[r2SCAN] trigonal Cu1 Ru2 Sn1 [P3]: cell volume (80 atoms) = 1182 Å³
[r2SCAN] hexagonal Au1 Cu1 La1 [P63/mmc]: cell volume (6 atoms) = 135.5 Å³
[HSEsol] trigonal Bi4 Mg1 Te7 [P-3m1]: cell volume (Z = 1) = 389.8 Å³, volume per atom = 32.48 Å³
[r²SCAN+D3(BJ)] monoclinic ordered In0.75Ga0.25Se0.5S0.5 [Cm]: cell volume (16 atoms) = 395.2 Å³
[LDA] rhombohedral Ag1 Au1 Ba1 Mg1 [R3m]: cell volume (hexagonal axes, 12 atoms) = 308.8 Å³
[PET-OMAD-S (machine-learned potential)] orthorhombic In1 N2 S1 Ti4 [Amm2]: cell volume = 206.8 Å³, number of atoms in the cell = 16
[r2SCAN] La3Ru8B6 [Fmmm]: cell volume = 955.2 Å³, number of formula units Z = 4
[PBEsol] trigonal Al1 B5 N6 [P3m1]: cell volume = 79.30 Å³, number of atoms in the cell = 12, volume per atom = 6.608 Å³
[MS1] trigonal C1 Ge3 Si4 [P3m1]: cell volume = 147.6 Å³, number of atoms in the cell = 8, volume per atom = 18.45 Å³
[PET-MAD-S 1.6 (machine-learned potential)] orthorhombic Li2GeO3 (lithium metagermanate) [Cmc21]: cell volume (24 atoms) = 252.8 Å³
[PBE] Ba2CuO2I [C2/m]: cell volume = 654.0 Å³, number of formula units Z = 4
[optB86b-vdW] rhombohedral Bi1 Li1 O6 Te1 [R3]: cell volume (hexagonal axes) = 368.8 Å³, number of formula units Z = 3, volume per atom = 13.66 Å³
[PBEsol] ZnCd2HgS4 [P-42m]: cell volume (8 atoms) = 186.8 Å³
[PBEsol] GeSiO4 [P21/c]: cell volume (12 atoms) = 103.3 Å³, volume per atom = 8.610 Å³
[rigid-ion Morse (force field)] SiO2 [Ama2] (remark: doubtful): cell volume (24 atoms) = 408.2 Å³
[r2SCAN] tetragonal Cu1 Nb7 [P4/mmm]: cell volume (Z = 1) = 138.8 Å³
[r²SCAN+rVV10] monoclinic Li3YBr6 (lithium yttrium bromide) [C2/m]: cell volume = 510.0 Å³, number of formula units Z = 2
[SevenNet-0 (machine-learned potential)] tetragonal ordered BaZr0.5Hf0.5O3 [P4/mmm]: cell volume = 151.2 Å³, number of atoms in the cell = 10
[SevenNet-0 (machine-learned potential)] orthorhombic Si6 W1 Zr2 [C222]: cell volume (Z = 2) = 276.6 Å³
[PW91] trigonal F6 Li1 Na5 [P-3m1]: cell volume = 147.1 Å³, number of formula units Z = 1
[r2SCAN] tetragonal B2 Ra1 S4 [I422]: cell volume = 318.4 Å³, number of formula units Z = 2, volume per atom = 22.74 Å³
[HSE06] monoclinic Sn2 Te5 [C2/m]: cell volume (14 atoms) = 513.3 Å³
[PBE+U] orthorhombic Eu2 Ga9 Ir3 [Cmcm]: cell volume = 995.7 Å³, number of atoms in the cell = 56
[PET-OMAD-S (machine-learned potential)] NiSbS [P213]: cell volume (Z = 4) = 201.2 Å³, volume per atom = 16.77 Å³